1. KMgCo2Cl8 [P-1]: r2SCAN+U+rVV10 shifted to the HSE06 gap refractive index (589 nm, 35° from c) 1.44, principal refractive index at 589 nm (10° from a) 1.68, refractive index at 589 nm in a direction 41° from the b axis 1.85
2. YDyLi₂S₄ [No. 10]: r2SCAN shifted to the HSE06 gap refractive index along a* (λ = 589 nm) 2.36, nc(589 nm) 2.47, refractive index along the b axis at 589 nm 2.47
3. K4U5O15(TeO3)2 [P-1]: r2SCAN shifted to the HSE06 gap refractive index at 589 nm in a direction 31° from the b axis 1.90, refractive index (589 nm, 45° from c) 1.93, principal refractive index at 589 nm (29° from a) 1.97
4. C₃₀H₂₈N₂NiS₄ [No. 2]: r2SCAN+rVV10 shifted to the HSE06 gap refractive index at 589 nm in a direction 54° from the b axis 1.73, principal refractive index at 589 nm (53° from a) 1.82, principal refractive index at 589 nm (38° from a) 2.07
5. K2Li2TiSe4 [I-42m]: r2SCAN+rVV10 shifted to the HSE06 gap real part of the refractive index at 589 nm with the electric field perpendicular to c 2.09, nc(589 nm) 2.03
6. PaCuCsSe₃ [No. 63]: r2SCAN+rVV10 shifted to the HSE06 gap a-axis refractive index at 589 nm 2.59, refractive index along the b axis at 589 nm 2.30, nc(589 nm) 2.66
7. La₂TeS₂ [No. 164]: r2SCAN+rVV10 shifted to the HSE06 gap real part of the refractive index at 589 nm with the electric field perpendicular to c 2.75, nc(589 nm) 2.72
8. Sr2PbS3 [Immm]: r2SCAN+rVV10 shifted to the HSE06 gap a-axis refractive index at 589 nm 2.58, refractive index along the b axis at 589 nm 2.99, nc(589 nm) 2.57
9. CaGa2Te4 [I-4]: r2SCAN+rVV10 shifted to the HSE06 gap real part of the refractive index at 589 nm with the electric field perpendicular to c 3.19, nc(589 nm) 2.90
10. Sn₂Ba₅Te₂ [No. 64]: r2SCAN+rVV10 shifted to the HSE06 gap a-axis refractive index at 589 nm 3.37, refractive index along the b axis at 589 nm 3.60, nc(589 nm) 3.51
11. PaNaK₂Se₄ [No. 10]: r2SCAN+rVV10 shifted to the HSE06 gap refractive index (589 nm, 49° from c) 2.22, refractive index along the b axis at 589 nm 2.53, principal refractive index at 589 nm (31° from a) 2.56
12. Sr2ErCu2GaO7 [Ima2]: r2SCAN shifted to the HSE06 gap a-axis refractive index at 589 nm 1.93, refractive index along the b axis at 589 nm 2.36, nc(589 nm) 2.34